Simulation summary

According to r2SCAN+rVV10, Nb<sub>2</sub>Mo<sub>2</sub>O<sub>11</sub> (C2/m, #12) has a cell volume V of 391.5 Å³ and a number of atoms in the cell of 30. According to r²SCAN, Ti<sub>2</sub>NbOs<sub>2</sub>Au<sub>2</sub> (I4/mmm, #139) has a unit cell volume of 222.2 Å³ and a number of atoms in the cell of 14. According to r²SCAN, Ir<sub>2</sub>NiCu<sub>2</sub>Al<sub>5</sub> (Cm, #8) has a volume of the conventional unit cell (20 atoms) of 284.8 Å³ and a volume per atom of 14.24 Å³. According to r²SCAN, Rb3Ba2PuO6 (C2/m) has a conventional cell volume of 486.7 Å³ and a number of formula units Z of 2. At the PBE level, ordered GeS<sub>0.5</sub>Se<sub>0.5</sub> (P4/mmm, #123) shows a unit cell volume of 85.83 Å³ and a number of atoms in the cell of 4. According to PBEsol, CeSnGe (Cmcm, #63) has a volume of the conventional unit cell (12 atoms) of 286.9 Å³. At the r²SCAN level, Sc<sub>4</sub>N<sub>3</sub>Br (P3m1, #156) shows a volume of the unit cell of 109.1 Å³ and a number of atoms in the cell of 8. At the r2SCAN+SOC level, Rb<sub>2</sub>KWS<sub>4</sub> (I-42m, #121) shows a cell volume of 494.4 Å³, a number of atoms in the cell of 16 and a volume per atom of 30.90 Å³. At the r²SCAN level, MAX-phase Zr<sub>2</sub>InN shows a unit cell volume (Z = 2) of 139.9 Å³ and a volume per atom of 17.48 Å³. According to r²SCAN, Ti<sub>2</sub>Nb<sub>3</sub>N<sub>5</sub> (P-6m2, #187) (remark: doubtful) has a volume of the conventional unit cell of 104.5 Å³, a number of atoms in the cell of 10 and a volume per atom of 10.45 Å³. According to r2SCAN+rVV10, RbBa<sub>2</sub>AlTe<sub>4</sub> (Pnma, #62) has a unit cell volume of 1216 Å³ and a number of atoms in the cell of 32. According to r²SCAN, YFe2B2 (I4/mmm) has a unit cell volume of 119.2 Å³ and a number of formula units Z of 2. According to r²SCAN, Mn4Ge (I4/m) has a unit cell volume of 142.3 Å³, a number of formula units Z of 2 and a volume per atom of 14.23 Å³. At the r²SCAN level, CaRuSn2 (Cmcm) shows a unit cell volume (16 atoms) of 357.4 Å³. At the EAM (force field) level, TiCuAl<sub>4</sub> (P4/nmm, #129) (remark: doubtful: it relaxed to a cell whose proportions differ from the given one's by over 8%) shows a unit-cell volume of 227.6 Å³ and a number of atoms in the cell of 12. At the r²SCAN level, LuTaC<sub>2</sub> (R-3m, #166) shows a cell volume (hexagonal axes) of 149.3 Å³ and a number of formula units Z of 3.